## V$_3$Nb in Fm$\bar{3}$m
DFT (PBE) results
unit cell volume: 234.6 Å³
number of formula units Z: 4
volume per atom: 14.66 Å³

## Ge$_5$Si$_2$C$_7$ in R3m
r²SCAN+rVV10 results
unit cell volume (hexagonal axes): 501.0 Å³
number of formula units Z: 3